According to r²SCAN with HSE06 band edges, an oxygen-site vacancy (V_O) in Ca5Ga6O14 (Cmc21) (8b site (0.16, 0.15, 0.91)) (remark: further charges may be stable) has a transition level above valence band (+2/0) of 2.67 eV and a transition level below conduction band (+2/0) of 2.24 eV. At the r2SCAN level, LuTi2Ir2 (I4/mmm) shows a volume of 18.8 Å³ per atom. At the r2SCAN level, magnesium difluoride (I41/amd) shows an energy above hull of 41 meV/atom, a cohesive energy of 4.95 eV/atom and a density of 2.88 g/cm³. In experiments on MgF2 (P42/mnm), the cohesive energy is 352 kcal/mol. In experiments on MgF2 (sellaite, P42/mnm), the density is 3.148 g/cm³ (artificial material). At the r2SCAN level, SrFeCoGe2 (I-4m2) shows a mean Bader basin volume (Sr) of 17.9 Å³, a mean Bader basin volume (Fe) of 14.5 Å³, a mean Bader basin volume (Co) of 15.1 Å³ and a mean Bader basin volume (Ge) of 22.1 Å³. At the r²SCAN+rVV10 level, BiIn2Te3 (Immm) shows a states at the Fermi level of 0.46 per eV per atom. At the r²SCAN+rVV10 with HSE06 band edges level, P-3m1 SrMg2Bi2(0001) on R-3m Bi2Se3(0001) shows a valence offset (film less substrate) of 1.69 eV and a conduction offset (film less substrate) of 2.03 eV. At the r²SCAN+D3(BJ) level, RbNaCdF6 (P312) (+3% shear deformation between [11-20] and [0001]) shows a density of states within about 0.2 eV of the Fermi level of 1.217 states/eV per atom. According to r²SCAN+SOC, CoNi (C2) has a magnetic anisotropy constant of 0.30 MJ/m³, a magnetic hardness parameter of 0.44, a bound on the energy product of 378 kJ/m³ and a spin magnetisation of 1.42 T. As measured, Co0.5Ni0.5 (alloy, Fm-3m) has a magnetic anisotropy constant of -0.0108 MJ/m³ (293 K, K1; composition in %). As measured, Co0.5Ni0.5 (alloy, fcc, Fm-3m) has a saturation moment per atom of 1.173 μB (298 K).